DFT results

With r²SCAN, we obtain for rhombohedral Ag2 F6 Hg1 Mg1 in R-3 (remark: doubtful) a reciprocal of the direction-averaged inverse hole effective mass of 8.740 m_e.
Calculations on rhombohedral Ag1 Ba2 Cu1 in R3m with r2SCAN+rVV10 yield an E_coh of 3.04 eV per atom and a D_calc of 4.89 g/cm^3.